Computed values

Crystal; Symmetry; Case; Theory; Remark; Result
La2RhPtSi4; Amm2; -; r²SCAN; -; "worst-axis ρ0λ 24.1 ×10⁻¹⁶ Ω m²; current spin polarization 27 %"
Rb₂N₂F; C2/m; -; AM05; -; calculated energy gap 0.00 eV
Fe2O(O2)2; I422; -; r²SCAN+U; -; average volume per atom 15.1 A^3/atom
Ag₂Cr₂RhS₆; C2/m; at a temperature of 300 K; r²SCAN; -; "cutoff frequency for 50% of the phonon heat transport 65 cm^-1; cutoff frequency for 90% of the phonon heat transport 146 cm^-1"
In₄GaAs₃Sb₂; Cm; -; optPBE-vdW; -; calculated energy gap 0.00 eV
SrCuSn₂; Cmcm; -; r²SCAN; -; "Tc (μ* = 0.10) 0.76 K; Tc (μ* = 0.16) 0.18 K"
Fe3Co4Ge2; P-3m1; -; r²SCAN; 76% if the elements aren't told apart; percentage area of the main crystallographic form in the equilibrium habit 44 %
FeTeSe; Pmn2₁; -; r²SCAN; -; E_f -0.16 eV atom⁻¹